Computed values

WTa (No. 35)
functional: r2SCAN+SOC
volume: 16.8 Å³/atom

HfFe₂F₈(110) surface (No. 121), t_film = 3.5 Å
functional: PBEsol+U
remark: doubtful: the run may have ended in a false, metastable or unconverged electronic or spin state
surface electron affinity: 5.08 eV

Bi₄Ge₃O₁₂(100) [I4̄3d]/Si(100) [Fd3̄m] stack, fit 2
functional: r2SCAN+rVV10
work of separation: 1.95 J/m²
shortest distance across: 1.64 Å
interface dipole: 0.518 eV

PdPt₇ (No. 225), Ag(Pt) center (next to 12 Pt), site fraction 1/28
functional: GGA-PBEsol
substitution energy: 0.35 eV

In₀.₉₃₇₅Ga₀.₀₆₂₅As₀.₇₅P₀.₂₅–InAs heterointerface, strained to InAs (001)
functional: HSE06 with spin–orbit coupling
electron barrier from the first layer into the second: -0.110 eV
hole barrier from the first layer into the second: -0.034 eV
calculated first layer's gap: 0.444 eV
calculated second layer's gap: 0.300 eV

OsHg₂NaO₄ (No. 119)
functional: r2SCAN+rVV10 shifted to the HSE06 gap
calculated onset above band gap: 0.05 eV
onset of direct absorption at 10 per μm: 3.33 eV
direct absorption at 589 nm: 0.071 per μm
efficiency of an ideal solar cell 0.5 μm thick by direct absorption: 11.6 %

C₁₉H₁₅O₂P (No. 2)
functional: r2SCAN+rVV10 shifted to the HSE06 gap
onset of direct absorption at 1 per μm: 3.36 eV
calculated onset above band gap: 0.03 eV
onset of direct absorption at 10 per μm: 3.61 eV
direct absorption at 589 nm: 0.00 per μm
efficiency of an ideal solar cell 0.5 μm thick by direct absorption: 1.8 %

α-V₂Cu₃O₈(011) surface, Cu-terminated, with O beneath
functional: r²SCAN
outer atoms move out from slab middle (Cu): -0.94 Å

Rh (No. 194), (0001)-plane biaxial strain: -1%
functional: GGA-PBEsol
resistivity times mean free path, ρλ (in the basal plane): 4.222 10⁻¹⁶ Ω m²
resistivity times mean free path, ρλ (along c): 3.356 10⁻¹⁶ Ω m²
energy relative to the unstrained cell: 4.993 meV/atom
mean in-plane stress, positive in tension: -6.429 GPa

film of BaTiO₃(112̄0) [R3m] on Sc₂Te₃(001) [Fddd]
functional: r2SCAN+rVV10 with HSE06 band edges
valence offset (film less substrate): -2.99 eV
conduction offset (film less substrate): 0.34 eV

BiCrVTi₅ (No. 25)
functional: r²SCAN
largest atomic moment: 3.14 μB
magnetisation: 0.00 T
size of the spin polarisation at Fermi level: 0.00 %

TaGaO₄ (No. 12)
functional: GGA-PBEsol
remark: doubtful
mean electron effective mass: 1.49 m_e

Al₃Ni₄La₂ (No. 64)
functional: r²SCAN
reflectance (450 nm): 51 %
reflectance (550 nm): 54 %
reflectance (633 nm): 56 %
reflectance (650 nm): 56 %

Rb2CuICl3 (Aea2)
functional: r2SCAN+U+rVV10
field gradient Vzz (Cu): -10.4 ×10²¹ V/m²
field gradient's asymmetry (Cu): 0.03
quadrupole coupling size (Cu): 55.2 MHz
highest NQR line (Cu): 27.6 MHz
field gradient Vzz (I): 38.7 ×10²¹ V/m²
field gradient's asymmetry (I): 0.14

CdGaAsSe (R3m)
functional: GGA-PBEsol
volume: 25.2 Å³/atom

antiperovskite InEr₃N
functional: r²SCAN
mean Bader basin volume (Er): 17.4 Å³
mean Bader basin volume (In): 39.1 Å³
mean Bader basin volume (N): 14.4 Å³

Cu₂Tl₃Br₂Cl₅ (No. 139)
functional: r2SCAN+U+rVV10
nearest neighbours (Cu–Cl): 2.37 Å
nearest neighbours (Cu–Br): 2.47 Å
nearest neighbours (Tl–Cl): 3.22 Å

Mo₂V₂O₁₁ (No. 166)
functional: r2SCAN+rVV10
nearest neighbours (Mo–O): 1.71 Å
nearest neighbours (V–O): 1.79 Å

Bi₈La₄Li₃(104) surface (No. 115)
functional: r2SCAN+rVV10
surface energy: 0.79 J/m2

PdBaO₂ (No. 63)
functional: r²SCAN
mean electron effective mass: 1.30 m_e

Mg2Ga2S5, sheet, two layers, parallel, S over Ga
functional: rVV10
binding energy of the two layers: 0.319 J/m²

crystalline TaZr on amorphous ZrO2 with 4.5 O/nm² between them
functional: r²SCAN
remark: a learned potential made the glass; this method failed its lab check
effective work function: 3.598 eV

BiSn₂La (No. 123)
functional: r2SCAN+rVV10
interband ε2 (3 eV): 13
interband ε2 (5 eV): 5.9

NbNaS₂ (No. 194)
functional: r²SCAN
isochoric specific heat at 298 K: 0.488 J/(g K)

CoAgRu (No. 156), same cell size and shape as RuIrCo
functional: r²SCAN
density of states within about 0.2 eV of the Fermi level: 0.760 states/eV per atom
spin polarisation near the Fermi level: -19.22 %
largest spin moment on one atom: 1.966 μB

CrNiN₂ (No. 122)
functional: r²SCAN
volume: 10.3 Å³/atom

SnRh₂ (No. 62), Rh_Sn–Sn_Rh double antisite, charge: 0
functional: r²SCAN
energy to exchange two nearby atoms: 2.13 eV

Co₂SrSi₂ (No. 139), same cell size and shape as SrCo₂Ge₂
functional: r²SCAN
lowest optical phonon at the zone centre (negative if imaginary): 137.6 cm⁻¹

wurtzite GaN (No. 186), Zn(Ga)-Si(Ga) complex
functional: HSE
binding energy (positive if they attract) (Fermi level at the valence band's top): 0.22 eV
binding energy (positive if they attract) (Fermi level at mid-gap): 0.56 eV
binding energy (positive if they attract) (Fermi level at the conduction band's bottom): 0.56 eV
binding energy (positive if they attract) (between neutral defects): 3.42 eV

cubic K₂GeF₆(110) surface, t_film = 11.6 Å
functional: r2SCAN+D3(BJ)
calculated smallest direct gap: 7.279 eV

Sn₃Cd (No. 139), same cell size and shape as InSn₃
functional: GGA-PBEsol
remark: doubtful
density of states within about 0.2 eV of the Fermi level: 0.521 states/eV per atom
mean Fermi velocity: 9.923 10⁵ m/s

amorphous tin magnesium zirconium zinc oxide (Mg/(Sn+Mg+Zr+Zn) = 0.3, Zr/(Sn+Mg+Zr+Zn) = 0.2, Zn/(Sn+Mg+Zr+Zn) = 0.08)
functional: r2SCAN+rVV10
remark: a learned potential made the glass; this method failed its lab check; its conductivities tend to be low
Allen-Feldman thermal conductivity (600 K): 1.03 W/(m K)